{"formula": "In₂GeO", "sg": "R3̄m", "xc": "BEEF-vdW", "unit cell volume (hexagonal axes, Z = 6) [Å³]": 505.0, "volume per atom [Å³]": 21.04}
{"formula": "C₂₁H₁₅NS₂", "sg": "P1̄", "xc": "r²SCAN+rVV10", "unit cell volume (78 atoms) [Å³]": 807.3}
{"formula": "VTa₂SiC₄", "sg": "P3m1", "xc": "DFT-PBEsol", "conventional cell volume [Å³]": 97.89, "number of formula units Z": 1}
{"formula": "MnPt", "sg": "P4/mmm", "xc": "CHGNet 0.3.0 (machine-learned potential)", "remark": "not the ground state; doubtful: it relaxed to a cell whose proportions differ from the given one's by over 8%", "conventional cell volume (Z = 1) [Å³]": 30.00}